tetragonal spinel MnV2O4 [I41/a] (double counting: following, kelvin: 600) was studied in PBEsol+DMFT at 600 K, where its minimum of the magnetic-ion character at the VBM and at the CBM (DMFT, 0 if gapless or if the gap is set by a wide band) equals 85 %.
Within r2SCAN+rVV10, Cs2Pb2O3 [R-3m] is found to have a magnetic moment of 0.00 μB per atom.
In the lab, unstrained ZnS (cubic, F-43m) shows a band gap of 3.8 eV (single crystal). Within LDA, 10H-ZnS (-1.6% isotropic strain within the (10-10) plane) is found to have a calculated E_g (direct) of 1.979 eV.
In experiments on Br2 Pb1 (Pnma), the density is 6.67 g/cm³ and the cohesive energy is 166.3 kcal/mol. Br2 Pb1 [R-3m] was studied in r2SCAN+rVV10, where its theoretical density equals 5.78 g/cc, its energy above the lowest-energy combination of other phases equals 39 meV atom⁻¹ and its cohesive energy per atom equals 3.04 eV atom⁻¹.
Ag2 Al1 Cu1 [P3m1] was studied in r²SCAN, where its near-Fermi-level density of states (DOS, window half-width ≈ 0.2 eV) equals 0.261 states/eV per atom, its mean carrier speed at the Fermi energy equals 9.042 10⁵ m/s, its Hill shear modulus equals 35.64 GPa, its Young's modulus E in the Hill approximation equals 96.77 GPa, its second-order elastic constant C11 equals 158.6 GPa and its second-order elastic constant C12 equals 96.29 GPa.
Within r²SCAN, Al3 Gd1 Pd2 [P6/mmm] is found to have a ΔH_f of -0.88 eV atom⁻¹.
Ba2 Br1 O3 Tl1 [P63/mmc] was studied in r²SCAN, where its theoretical density equals 6.05 g/cc, its energy above the lowest-energy combination of other phases equals -26 meV atom⁻¹ and its cohesive energy per atom equals 4.43 eV atom⁻¹.
Within GGA-PBEsol, a neutral Al-site vacancy (VAl) (site 4 of 4) in Al4 As1 Sb3 [Cm] (32-atom host supercell, chemical potentials taken from the elemental phases) is found to have a formation enthalpy of 2.42 eV.